Computed values

Cu10Fe2Sb4S13 in I-42m
functional: r2SCAN meta-GGA
antimony 5p occupation number per atom: 2.6
sulfur 3p occupation number per atom: 4.8
barycentre of the filled part of the S 3p band referenced to the valence band edge E_v: -4.13 eV

BaV13O18 in P1
functional: r²SCAN+U
barium 5p occupation number per atom: 5.9
barycentre of the filled part of the Ba 5p band referenced to the valence band edge E_v: -13.20 eV
vanadium 3d occupation number per atom: 3.3
barycentre of the filled part of the V 3d band referenced to the valence band edge E_v: -2.48 eV
oxygen 2p occupation number per atom: 5.0
barycentre of the filled part of the O 2p band referenced to the valence band edge E_v: -5.26 eV

ScTiSb in I4/mmm
functional: r2SCAN meta-GGA
antimony 5p occupation number per atom: 4.0
normalized first moment of the occupied Sb 5p projected density of states about E_F: -3.48 eV

C5H4O2N2 in P21/m
functional: r²SCAN+rVV10
carbon 2p occupation number per atom: 2.5
barycentre of the filled part of the C 2p band referenced to the valence band edge E_v: -5.14 eV
hydrogen 1s occupation number per atom: 0.6
barycentre of the filled part of the H 1s band referenced to the valence band edge E_v: -6.00 eV
oxygen 2p occupation number per atom: 4.7
barycentre of the filled part of the O 2p band referenced to the valence band edge E_v: -3.26 eV

MgRh2Ga2 in P4/mbm
functional: r2SCAN meta-GGA
rhodium 4d occupation number per atom: 8.5
normalized first moment of the occupied Rh 4d projected density of states about E_F: -2.69 eV
gallium 4s occupation number per atom: 1.1
normalized first moment of the occupied Ga 4s projected density of states about E_F: -7.59 eV
gallium 4p occupation number per atom: 2.3
normalized first moment of the occupied Ga 4p projected density of states about E_F: -3.96 eV

C14H18N2O in P-1
functional: r²SCAN+rVV10
carbon 2p occupation number per atom: 2.9
barycentre of the filled part of the C 2p band referenced to the valence band edge E_v: -4.99 eV
hydrogen 1s occupation number per atom: 0.7
barycentre of the filled part of the H 1s band referenced to the valence band edge E_v: -5.61 eV
oxygen 2p occupation number per atom: 4.7
barycentre of the filled part of the O 2p band referenced to the valence band edge E_v: -3.50 eV

C16H10BrNO4 in P-1
functional: r²SCAN+rVV10
nitrogen 2p occupation number per atom: 1.8
barycentre of the filled part of the N 2p band referenced to the valence band edge E_v: -8.00 eV
bromine 4p occupation number per atom: 5.0
barycentre of the filled part of the Br 4p band referenced to the valence band edge E_v: -2.12 eV

NiPdAuIn in Pmmm
functional: r2SCAN meta-GGA
indium 5s occupation number per atom: 1.3
normalized first moment of the occupied In 5s projected density of states about E_F: -6.19 eV
indium 5p occupation number per atom: 2.2
normalized first moment of the occupied In 5p projected density of states about E_F: -4.18 eV

Li3SbS3 (lithium thioantimonite) in Pna21
functional: r2SCAN meta-GGA
antimony 5s occupation number per atom: 1.7
barycentre of the filled part of the Sb 5s band referenced to the valence band edge E_v: -7.93 eV
antimony 5p occupation number per atom: 2.5
sulfur 3p occupation number per atom: 5.0
barycentre of the filled part of the S 3p band referenced to the valence band edge E_v: -1.80 eV

ScCu2Ge2 in P4/nmm
functional: r2SCAN meta-GGA
scandium 3d occupation number per atom: 1.9
normalized first moment of the occupied Sc 3d projected density of states about E_F: -2.13 eV
copper 3d occupation number per atom: 9.7
normalized first moment of the occupied Cu 3d projected density of states about E_F: -3.76 eV
germanium 4s occupation number per atom: 1.5
normalized first moment of the occupied Ge 4s projected density of states about E_F: -9.12 eV

Ce2Pt4Si2P in Cm
functional: r2SCAN meta-GGA
silicon 3p occupation number per atom: 2.8
normalized first moment of the occupied Si 3p projected density of states about E_F: -4.09 eV
phosphorus 3p occupation number per atom: 3.7
normalized first moment of the occupied P 3p projected density of states about E_F: -4.62 eV

LaCu2As2O4Te2 in C2/m
functional: r2SCAN meta-GGA
arsenic 4s occupation number per atom: 1.4
normalized first moment of the occupied As 4s projected density of states about E_F: -8.52 eV
arsenic 4p occupation number per atom: 1.9
normalized first moment of the occupied As 4p projected density of states about E_F: -4.78 eV
oxygen 2p occupation number per atom: 4.8
normalized first moment of the occupied O 2p projected density of states about E_F: -4.03 eV

C14H14ClNO6 in P-1
functional: r²SCAN+rVV10
nitrogen 2p occupation number per atom: 3.7
barycentre of the filled part of the N 2p band referenced to the valence band edge E_v: -6.09 eV
chlorine 3p occupation number per atom: 5.1
barycentre of the filled part of the Cl 3p band referenced to the valence band edge E_v: -3.33 eV

Hf2Zr6Co3Au in C222
functional: r2SCAN meta-GGA
hafnium 5d occupation number per atom: 3.0
normalized first moment of the occupied Hf 5d projected density of states about E_F: -1.74 eV
zirconium 4d occupation number per atom: 3.1
normalized first moment of the occupied Zr 4d projected density of states about E_F: -1.58 eV
cobalt 3d occupation number per atom: 7.9
normalized first moment of the occupied Co 3d projected density of states about E_F: -2.01 eV

La3Cu3Zn8 in Immm
functional: r2SCAN meta-GGA
lanthanum 5d occupation number per atom: 3.0
normalized first moment of the occupied La 5d projected density of states about E_F: -2.21 eV
lanthanum 4f occupation number per atom: 0.2
normalized first moment of the occupied La 4f projected density of states about E_F: -1.49 eV
copper 3d occupation number per atom: 9.8
normalized first moment of the occupied Cu 3d projected density of states about E_F: -3.00 eV

Sn4AsSe3 in I4/mmm
functional: r²SCAN+rVV10
tin 5s occupation number per atom: 1.8
normalized first moment of the occupied Sn 5s projected density of states about E_F: -6.23 eV
tin 5p occupation number per atom: 1.9
arsenic 4s occupation number per atom: 1.7
normalized first moment of the occupied As 4s projected density of states about E_F: -10.78 eV
arsenic 4p occupation number per atom: 3.6

MgAg3Al in P21/c
functional: r2SCAN meta-GGA
silver 4d occupation number per atom: 9.8
normalized first moment of the occupied Ag 4d projected density of states about E_F: -5.42 eV
aluminum 3p occupation number per atom: 2.9
normalized first moment of the occupied Al 3p projected density of states about E_F: -3.32 eV

K7O2I2Cl in I4/mmm
functional: r²SCAN+rVV10
potassium 3p occupation number per atom: 6.0
barycentre of the filled part of the K 3p band referenced to the valence band edge E_v: -14.09 eV
oxygen 2p occupation number per atom: 5.4
barycentre of the filled part of the O 2p band referenced to the valence band edge E_v: -0.48 eV
iodine 5p occupation number per atom: 5.7
barycentre of the filled part of the I 5p band referenced to the valence band edge E_v: -3.43 eV

Ba2Ag3Al in Fmmm
functional: r2SCAN meta-GGA
barium 5p occupation number per atom: 6.0
normalized first moment of the occupied Ba 5p projected density of states about E_F: -14.05 eV
silver 4d occupation number per atom: 9.9
normalized first moment of the occupied Ag 4d projected density of states about E_F: -4.96 eV
aluminum 3p occupation number per atom: 2.8
normalized first moment of the occupied Al 3p projected density of states about E_F: -1.63 eV

GdMnO3 (gadolinium manganite) in Pnma
functional: r²SCAN+U
gadolinium 5d occupation number per atom: 1.2
barycentre of the filled part of the Gd 5d band referenced to the valence band edge E_v: -4.24 eV
gadolinium 4f occupation number per atom: 7.1
barycentre of the filled part of the Gd 4f band referenced to the valence band edge E_v: -3.85 eV
manganese 3d occupation number per atom: 4.9
barycentre of the filled part of the Mn 3d band referenced to the valence band edge E_v: -4.19 eV

LaRhIrSb2 in P4/nmm
functional: r2SCAN meta-GGA
iridium 5d occupation number per atom: 8.2
normalized first moment of the occupied Ir 5d projected density of states about E_F: -3.14 eV
antimony 5s occupation number per atom: 1.5
normalized first moment of the occupied Sb 5s projected density of states about E_F: -10.36 eV
antimony 5p occupation number per atom: 3.3
normalized first moment of the occupied Sb 5p projected density of states about E_F: -4.07 eV

Tl2CaNpS4 in P2/m
functional: r²SCAN+rVV10
sulfur 3p occupation number per atom: 4.7
barycentre of the filled part of the S 3p band referenced to the valence band edge E_v: -2.32 eV

LiGd2IrO6 in P21/c
functional: r2SCAN meta-GGA
gadolinium 5d occupation number per atom: 1.2
normalized first moment of the occupied Gd 5d projected density of states about E_F: -4.20 eV
gadolinium 4f occupation number per atom: 7.1
normalized first moment of the occupied Gd 4f projected density of states about E_F: -3.75 eV
iridium 5d occupation number per atom: 6.4
normalized first moment of the occupied Ir 5d projected density of states about E_F: -4.71 eV

Y2NbIr4Si3 in P-4m2
functional: r2SCAN meta-GGA
yttrium 4d occupation number per atom: 2.0
normalized first moment of the occupied Y 4d projected density of states about E_F: -2.86 eV
niobium 4d occupation number per atom: 4.2
normalized first moment of the occupied Nb 4d projected density of states about E_F: -3.08 eV
iridium 5d occupation number per atom: 8.1
normalized first moment of the occupied Ir 5d projected density of states about E_F: -3.55 eV